Compound, Space group, System, experimental value, Method, Remark, Result
ordered Sn0.6Si0.4, "R3m, no. 160", uniaxial strain ∥ [11-20]: +0.8%, -, r²SCAN, -, cell volume per atom 28.8 Å³ per atom
Ta3AlC2, P63/mmc, at 600 K, -, r²SCAN, -, size of cubic forces relative to harmonic forces in per cent for classical thermal motion 17; four-phonon scattering as a percentage of all scattering of heat-carrying phonons 15; percentage contribution of tunneling to thermal conductivity 1
Bi2TeS2, "R3m, no. 160", "Fe-on-Bi substitution (Fe_Bi), Wyckoff position 3a (0, 0, 0)", -, r2SCAN+rVV10 with HSE06 band edges, -, "ZPL position for hole capture by a center of charge -1 0.88 eV; lattice reorganization energy λ (h⁺ capture, initial q = -1) 0.17 eV; average vibrational quantum for hole capture by a center of charge -1 21 meV; lower limit on the Huang–Rhys factor for hole capture by a center of charge -1 8.3; classical hole capture barrier (q = -1) 0.74 eV; luminescence band maximum for radiative capture of a hole by the defect with charge -1 0.71 eV"
Rb2SBr4I2, "C2/m, no. 12", -, -, GW (G₀W₀@HSE06), -, calculated minimum direct band gap 2.700 eV
Zr10Ga6N, "P-31m, no. 162", "(10-11) surface plane, terminated by Ga (out of ZrGa) over Zr, Zr (out of ZrGa) and ZrGa", -, r²SCAN, -, surface energy per unit area 1.97 J m-2
BaSn2F11, "Cmmm, no. 65", -, -, r²SCAN, -, E above hull 51 meV atom⁻¹; atomisation energy per atom 4.12 eV/atom; crystallographic density D_x 3.66 g/cc; DFT+SOC formation energy -2.811 eV/atom
C8H16Cl2O4Pu, P-1, -, -, r2SCAN+rVV10, -, cell volume per atom 10.3 Å³ per atom
C9H5ClFNO2S, "P21/c, no. 14", -, -, r2SCAN+rVV10, -, N-site V_zz -9.79 ×10²¹ V/m²; nitrogen electric field gradient (EFG) asymmetry parameter 0.32; absolute value of eQV_zz/h at the nitrogen nucleus 4.84 MHz; highest-frequency N NQR line 4.01 MHz; S-site V_zz 6.88 ×10²¹ V/m²; sulfur electric field gradient (EFG) asymmetry parameter 0.04
Pb4Sn2S3Se3, Cm, -, -, BLYP, doubtful: it includes the strain energy of another functional's geometry, E_f -0.56 eV/atom
TaN, "I41md, no. 109", -, "TaN (phase not stated): refractive index = 3.538 (film, at 488 nm)", r2SCAN shifted to the HSE06 gap + SOC, -, refractive index extrapolated to infinite wavelength 4.20; electronic dielectric constant 17.6; index of refraction n for 589 nm light 5.34; Δn(λ → ∞) 0.249; Δn at 589 nm 0.423; direct-transition absorption onset at α = 1 × 10⁴ cm⁻¹ 1.10 eV
KMnMoO4F, "C2/c, no. 15", -, -, r²SCAN, -, bulk modulus B 46 GPa
PuGe3, "Pm-3m, no. 221", -, -, HSE, not the ground state, cell volume per atom 19.4 Å³ per atom